TmNi₂B₂C (thulium nickel borocarbide) [I4/mmm] by LAK (remark: 4f moments left out) → magnetic moment per formula unit 0.00 μB
Rb<sub>2</sub>Ti<sub>2</sub>O<sub>5</sub> (rubidium dititanate) [C2/m] by hybrid DFT (HSE06) → magnetic moment per formula unit 0.00 μB
Th<sub>2</sub>CAs [R-3m] by DFT (r2SCAN) → magnetic moment per formula unit 0.00 μB
Gd<sub>2</sub>CoAl<sub>4</sub>Si<sub>2</sub> [I4/mmm] by DFT (r2SCAN) (remark: another spin order may be lower) → magnetic moment per formula unit 14.46 μB
La<sub>2</sub>Cr<sub>2</sub>C<sub>3</sub> [C2/m] by DFT (r2SCAN) → magnetic moment per formula unit 0.00 μB
Cs<sub>2</sub>Np<sub>2</sub>ZrSe<sub>6</sub> [C2/m] by r2SCAN+rVV10 → magnetic moment per formula unit 8.00 μB
GeI<sub>2</sub> (germanium diiodide) [P6<sub>3</sub>/mmc] by r2SCAN+D4 → magnetic moment per formula unit 0.00 μB
CoRu [R-3m] by DFT (PBE) (remark: not the ground state; doubtful) → magnetic moment per formula unit 1.03 μB
Li5Ni7O12 [C2] by DFT (r2SCAN) → magnetic moment per formula unit 0.00 μB
Sc<sub>2</sub>PtGe [Fm-3m] by DFT (r2SCAN) → magnetic moment per formula unit 0.00 μB
Ca<sub>5</sub>B<sub>3</sub>C<sub>3</sub>N<sub>3</sub> [R3m] by r2SCAN+rVV10 → magnetic moment per formula unit 1.91 μB
Mn<sub>3</sub>Fe<sub>2</sub>Co [Pm] by TM (remark: another spin order may be lower) → magnetic moment per formula unit 9.61 μB
Sc<sub>5</sub>Ga<sub>2</sub>O<sub>2</sub> [Imma] by DFT (r2SCAN) → magnetic moment per formula unit 0.00 μB
ScZr<sub>3</sub>N<sub>4</sub> [Pm-3m] by DFT (PBEsol) → magnetic moment per formula unit 0.00 μB
Ba2NiSe3O9 [P-1] by DFT (r2SCAN) (remark: another spin order may be lower) → magnetic moment per formula unit 2.01 μB
Ba<sub>2</sub>MgH<sub>6</sub> [P-3m1] by hybrid DFT (HSE06) → magnetic moment per formula unit 0.00 μB